| Crystal | Space group | Case | Theory | Surface energy σ [J m⁻²] |
|---|---|---|---|---|
| TiP | P63/mmc | (0001) surface, ending in half a plane of P over Ti | r2SCAN meta-GGA | 2.2 |
| LaIn3Bi2 (0 0 1) | C2/c | d_slab = 13.8 Å | DFT (PBEsol) | 0.4 |